Formula; Space group; Theory; Formation enthalpy [eV per atom]
ZrSnS4; P21/m; r²SCAN+D3(BJ); -1.21
monoclinic Ga₂AlAs₃; Cm; PET-OMat-S+D3(BJ) (machine-learned potential); -0.33
cubic U₃NbC₄; Pm3̄m; optB86b-vdW; -0.33
AgHg2BSe4; I-4; MACE-MPA-0 (machine-learned potential); -0.13